Calculated properties

Task: estimate the r2SCAN+rVV10 result for tetragonal BaHfN2(001) on cubic KMgF3(110), coincidence cell 3.
Answer: W_sep 0.384 J/m^2, closest atomic contact across the interface 2.69 Å and interfacial dipole shift -0.588 eV

Task: estimate the r2SCAN+rVV10 shifted to the HSE06 gap result for Cl2LiRb (Cmcm, no. 63).
Answer: zero-frequency electronic refractive index 1.59, electronic part of the relative permittivity (εel) 2.52, real refractive index (589 nm) 1.60, birefringence Δn at long wavelengths 0.009, birefringence at 589 nm 0.009 and Abbe coefficient 53

Task: estimate the r2SCAN with HSE06 band edges result for a Ge vacancy (VGe) in Ag4Ge2HgS7 (Cc, no. 9) (at (0.35, 0.33, 0.78), Wyckoff 4a) (remark: further charges may be stable).
Answer: transition level ε(2+/+) measured from the VBM 0.49 eV, transition level ε(2+/+) measured down from the CBM 1.14 eV, transition level ε(+/0) measured from the VBM 0.99 eV, donor ionization energy (+/0) 0.64 eV, transition level ε(0/2-) measured from the VBM 1.03 eV and transition level ε(0/2-) measured down from the CBM 0.59 eV

Task: estimate the HSE06 hybrid DFT result for a Sn atom occupying a Bi lattice site (SnBi) in BiGaIn2S6 (P2_1/m, no. 11) (remark: further charges may be stable).
Answer: transition level ε(+/-) measured from the VBM 1.07 eV and transition level ε(+/-) measured down from the CBM 1.65 eV

Task: estimate the HSE06 hybrid DFT result for Ti3Mo2Al (P4/mmm).
Answer: DOS near EF (about ±0.2 eV) 0.676 states/eV per atom

Task: estimate the r2SCAN meta-GGA result for AlTa6W (Pm-3, no. 200).
Answer: plasma energy 3.17 eV, r.m.s. Fermi speed 2.82 ×10⁵ m/s and λ × ρ0 15.1 ×10⁻¹⁶ Ω m²

Q: What does SevenNet-l3i5 (machine-learned potential) give for a S atom occupying an O lattice site (SO) (site 3 of 3) in BiO3Y3 (P-1, no. 2) (1 in every 12 substituted)?
A: The ΔE_sub is 2.43 eV.

Task: estimate the r2SCAN+rVV10 result for P-3m1 Ag2F(01-11) on P21/m HfSe3(001) (remark: this method failed a lab check: work of separation).
Answer: W_sep 0.787 J/m^2